Simulation summary

Sr2GeSi in Amm2, #38 / r2SCAN+rVV10 / magnetic moment per atom: 0.00 Bohr magnetons per atom
LaCo2P in Cmmm, #65, ferromagnetic (100) planes stacked antiferromagnetically / DFT (PBEsol) / magnetic moment per atom: 0.00 Bohr magnetons per atom
BaCaCuS3 in C2/m, #12 / r2SCAN meta-GGA / magnetic moment per atom: 0.00 Bohr magnetons per atom
Ca2CoAuN in P4/mmm, #123 / r2SCAN meta-GGA / magnetic moment per atom: 0.00 Bohr magnetons per atom
Mg2ZrMnN4 in P2/m, on the lattice of Mg2ZrTiN4 / DFT (PBEsol) / magnetic moment per atom: 0.37 Bohr magnetons per atom
CoRu3 in Cmmm / r2SCAN meta-GGA (remark: the magnetic order is undecided) / magnetic moment per atom: 0.00 Bohr magnetons per atom
KFeO2 in C2/c / r2SCAN+U / magnetic moment per atom: 0.00 Bohr magnetons per atom
Sc2Mg2Zr4Nb2Al9 in P-6m2, #187 / r2SCAN meta-GGA (remark: the magnetic order is undecided) / magnetic moment per atom: 0.11 Bohr magnetons per atom
CrCu5 in Cmmm, #65, at the lattice parameters of CrRh5 / DFT (PBEsol) / magnetic moment per atom: 0.66 Bohr magnetons per atom
WCr2B4 in Immm, #71 / r2SCAN meta-GGA / magnetic moment per atom: 0.00 Bohr magnetons per atom
V3TaS2Se4Te2 in P3m1, #156, at the lattice parameters of W3TaS2Se4Te2 / rev-vdW-DF2 / magnetic moment per atom: 0.20 Bohr magnetons per atom
Nb4V2Ga3N3 in C2/c, #15 / r2SCAN meta-GGA / magnetic moment per atom: 0.00 Bohr magnetons per atom
Eu3NbN4 in Fmm2 / r2SCAN meta-GGA / magnetic moment per atom: 2.50 Bohr magnetons per atom
FeCrTe5 in P21/c / r2SCAN+rVV10 (remark: the magnetic order is undecided) / magnetic moment per atom: 0.43 Bohr magnetons per atom
Co3Ni3Cu in Pmma, #51 / r2SCAN meta-GGA / magnetic moment per atom: 1.11 Bohr magnetons per atom
FeNi2Ga in P4/mmm, #123, at 7.5 GPa / r2SCAN meta-GGA / magnetic moment per atom: 0.96 Bohr magnetons per atom [measured: FeNi2Ga (orthorhombic martensite) at ambient pressure: saturation moment per atom 0.792 μB (5 K)]